* SnK8Sb4 (space group Fd-3m, #227), recoil-free γ-ray resonance absorption by tin-119: r2SCAN+rVV10 isomer shift (IS) at the Sn site relative to CaSnO3 or SnO2 1.90 mm/s, QS(Sn) 0.00 mm/s
* SnZn2Ag4 (space group I4/mmm, #139), recoil-free γ-ray resonance absorption by tin-119: r²SCAN isomer shift (IS) at the Sn site relative to CaSnO3 or SnO2 2.82 mm/s, QS(Sn) -0.24 mm/s, tin electric field gradient (V_zz) 2.91 ×10²¹ V/m², η_Q(Sn) 0.00
* Sn2Ga2Sc5 (space group Cmce, #64), recoil-free γ-ray resonance absorption by tin-119: r²SCAN isomer shift (IS) at the Sn site relative to CaSnO3 or SnO2 1.96 mm/s, QS(Sn) -1.23 mm/s, tin electric field gradient (V_zz) 14.8 ×10²¹ V/m², η_Q(Sn) 0.07
* SnPd9Zr2 (space group P4/mmm, #123), recoil-free γ-ray resonance absorption by tin-119: r²SCAN isomer shift (IS) at the Sn site relative to CaSnO3 or SnO2 1.72 mm/s, QS(Sn) -0.12 mm/s, tin electric field gradient (V_zz) 1.40 ×10²¹ V/m², η_Q(Sn) 0.00
* SnPd6Sc (space group P4/mmm, #123), recoil-free γ-ray resonance absorption by tin-119: r²SCAN isomer shift (IS) at the Sn site relative to CaSnO3 or SnO2 1.69 mm/s, QS(Sn) -0.21 mm/s, tin electric field gradient (V_zz) 2.55 ×10²¹ V/m², η_Q(Sn) 0.00
* Ba2Zn4Al3Sn (space group P-4m2), 119Sn Mössbauer spectrum: r²SCAN isomer shift (IS) at the Sn site relative to CaSnO3 or SnO2 2.03 mm/s, QS(Sn) 1.17 mm/s, tin electric field gradient (V_zz) -14.1 ×10²¹ V/m², η_Q(Sn) 0.00
* Mn3Fe2SnP6O24 (space group P1, #1), recoil-free γ-ray resonance absorption by tin-119: r²SCAN isomer shift (IS) at the Sn site relative to CaSnO3 or SnO2 -0.20 mm/s, QS(Sn) 0.38 mm/s, tin electric field gradient (V_zz) -4.18 ×10²¹ V/m², η_Q(Sn) 0.74
* CuInSnSe4 (space group Imma), 119Sn Mössbauer spectrum: r2SCAN+rVV10 isomer shift (IS) at the Sn site relative to CaSnO3 or SnO2 1.57 mm/s, QS(Sn) 0.26 mm/s, tin electric field gradient (V_zz) -3.08 ×10²¹ V/m², η_Q(Sn) 0.32
* SnAg3Ca3 (space group C2/m, #12), recoil-free γ-ray resonance absorption by tin-119: r²SCAN isomer shift (IS) at the Sn site relative to CaSnO3 or SnO2 1.94 mm/s, QS(Sn) -0.66 mm/s, tin electric field gradient (V_zz) 7.77 ×10²¹ V/m², η_Q(Sn) 0.35
* Sn3NiZr5 (space group P63/mcm, #193), recoil-free γ-ray resonance absorption by tin-119: r²SCAN isomer shift (IS) at the Sn site relative to CaSnO3 or SnO2 1.71 mm/s, QS(Sn) -0.92 mm/s, tin electric field gradient (V_zz) 9.99 ×10²¹ V/m², η_Q(Sn) 0.85
* SnTl3Ca4 (space group P4/mmm, #123), recoil-free γ-ray resonance absorption by tin-119: r²SCAN isomer shift (IS) at the Sn site relative to CaSnO3 or SnO2 2.26 mm/s, QS(Sn) 0.39 mm/s, tin electric field gradient (V_zz) -4.74 ×10²¹ V/m², η_Q(Sn) 0.00